Simulation summary

Calculations on a (100)-oriented surface of SrS3 (strontium trisulfide) (space group Aea2) (d_slab = 16.9 Å) with LDA yield an E_vac − E_CBM of 3.61 eV.
With r²SCAN, we obtain for a neutral As vacancy defect in orthorhombic zinc monoarsenide (arsenic-rich environment) an energy of formation of 2.62 eV.
With r2SCAN+rVV10, we obtain for amorphous 51.8ZrO2-20.5Ta2O5-27.7HfO2 (mol%) (remark: a learned potential made the glass; this method failed its lab check; its conductivities tend to be low) a thermal conductivity at 600 K from Allen-Feldman theory of 0.985 W/mK.
With r²SCAN, we obtain for Sr4N2HBr (space group R-3m) (temp. 300 K) a lattice thermal conductivity along the a axis within a single 100 nm grain of 4.2 W/mK, a lattice thermal conductivity κ_L of an individual 100 nm crystallite along the b axis of 4.2 W/mK and a single-grain lattice thermal conductivity κ_l (c axis, 100 nm grain) of 0.98 W/mK.
Calculations on MoTiS2TeSe (space group P3m1) (superlattice, 1/1 stacking) with HSE (remark: doubtful: it includes the strain energy of another functional's geometry) yield an enthalpy of formation of -0.90 eV atom⁻¹.
With r2SCAN+rVV10, we obtain for MgKAs (space group P4/nmm) a shear modulus G of 20.4 GPa, an elastic modulus (E) of 50.6 GPa, a Poisson coefficient of 0.24, a volumetric mass density of 2.91 g/cm3, a bulk modulus B of 31.8 GPa and an elastic anisotropy (universal index) of 0.83.
With rev-vdW-DF2, we obtain for Ge3Te4 (space group R-3m) a volumetric mass density of 6.24 g/cm3, a formation energy ΔE_cp relative to the most competing phases of 36 meV atom⁻¹ and an electronic density of states at the Fermi level N(E_F) of 0.62 per eV per atom.
With r²SCAN, we obtain for Ni4TiHf2Sb4 (space group I-42m) a m_h* (ab plane) of 0.43 m₀.
Calculations on Fe(110) on La2O3(0001) (A-type sesquioxide structure) with r2SCAN+rVV10 with HSE06 band edges yield an n-type barrier height of 1.27 eV.
With r²SCAN, we obtain for Hg4BeSe5 (space group I-4) (-1.6% equibiaxial strain in (100)) an E(ε) − E(0) of 2.684 meV atom⁻¹ and an average in-plane stress (tensile positive) of -1.006 GPa.
Calculations on Sc on Mo's site in Sc2Mo3O12 (space group Pbcn) (site 8d at 0.14 0.4 0.38) with r2SCAN with HSE06 band edges yield an unpaired-spin count for q = +2 of 1, an unpaired-spin count for q = 0 of 1, an unpaired-spin count for q = -1 of 0.00, an unpaired-spin count for q = -2 of 1 and an unpaired-spin count for q = -3 of 0.00.
Calculations on Nb2B3(010) [Cmcm] with a Ti5Si3(10-11) [P63/mcm] overlayer with r2SCAN+rVV10 yield a W_sep of 4.41 J m-2, a shortest interatomic distance across the interface of 2.43 Å and a contact potential difference of -0.60 eV.
With r²SCAN, we obtain for Pt4La2GeSb3 (space group P-4m2) a Fermi-level DOS projected onto Sb 5p orbitals (per eV per Sb atom) of 0.32.
Calculations on ordered Sn0.4Ge0.6S0.2Se0.8 (space group R3m) with PET-OMat-S (machine-learned potential) yield an enthalpy of formation of -0.30 eV atom⁻¹.
With r2SCAN-L, we obtain for a Cl-for-F substitution (next to 1 Ga) in GaAg2MgF7 (space group Imma) (sublattice concentration 1/28) (remark: doubtful: it includes the strain energy of another functional's geometry) a ΔE_sub of 1.68 eV.
Calculations on Ba2YTe3 (space group C2/m) with HSE yield a theoretical band gap in the presence of spin-orbit coupling of 0.00 eV.
Calculations on spinel cobalt rhodium oxide with r2SCAN+U yield a shear modulus G of 61 GPa and an elastic modulus (E) of 167 GPa.
Calculations on ZnPtCa (space group P-62m) with r²SCAN yield a D(E_F) with spin-orbit interaction of 0.29 per eV per atom and a cohesive energy including spin-orbit coupling of 3.69 eV atom⁻¹.
Calculations on YScOSe2 (space group P4/nmm) (at 600 K) with r²SCAN yield a frequency at 50% cumulative lattice thermal conductivity for 100 nm grains of 97 1/cm and a frequency at 90% cumulative lattice thermal conductivity for 100 nm grains of 433 1/cm.
Calculations on Cs2Mo2O5(HAsO4)2·H2O (space group P-1) with r2SCAN with spin–orbit coupling yield a spin-orbit-induced spin splitting in the valence band of 0.00 meV, a linear-in-k valence-band spin-splitting parameter of 0.00 eV Å, a conduction-band spin splitting of 0.00 meV and a SOC-induced spin-splitting parameter α (conduction band) of 0.00 eV Å.
With r²SCAN, we obtain for ScZrIn6 (space group P4/mmm) a number of electrons in occupied 5p states per In atom of 2.1 and an E_F-referenced center of mass of the occupied In 5p partial DOS of -3.74 eV.
With r2SCAN+rVV10, we obtain for ThSb (thorium monoantimonide) (space group Pm-3m) a first-neighbor distance r(Th–Sb) of 3.34 Å.
With r2SCAN+rVV10, we obtain for RbNa3Ca4Br12 (space group Im-3) a highest ν_NQR(Br) of 27.8 MHz.
Calculations on SrAg2AlS4 (space group I222) with r²SCAN yield a CIELAB lightness L* of 45, a redness (a*) of 3, a color parameter b* of -3 and a C*_ab of 4.
Calculations on La2Pd7In12 (space group P-6) with r²SCAN yield an enthalpy of formation of -0.61 eV atom⁻¹.
Calculations on ordered Mg0.5Cd0.5S (space group P4/mmm) with HSEsol (remark: without LO-TO splitting) yield an ω_max(Γ) of 283 1/cm.
Calculations on Rb8CmO6 (space group P-1) with r2SCAN+rVV10 yield an effective valence band density of states (300 K) of 8e+20 per cm³, a valence-band separation E_v1 − E_v2 within the VBM spin channel of 0.00 eV and a magnitude of the VBM offset between spin channels of 0.57 eV.
With r²SCAN, we obtain for Zr3CdH (space group Pm-3m) a theoretical electronic band gap of 0.00 eV.
With HSE, we obtain for Pr5C2Cl9 (space group P-1) (remark: 4f levels left out) a theoretical electronic band gap of 2.24 eV.
Calculations on ZrHf6Mg (space group Amm2) with r²SCAN yield an average interband ε₂ between 800 and 2500 nm of 47.
Calculations on Au5AgSc6 (space group Cmmm) with r²SCAN yield a 450 nm reflectance of 30 %, a 550 nm reflectance of 30 %, a 633 nm reflectance of 49 % and a 650 nm reflectance of 51 %.
Calculations on Pu2PbKCl8 (space group P2/m) with r2SCAN+U yield a local magnetic moment on Pu of 5.12 μ_B.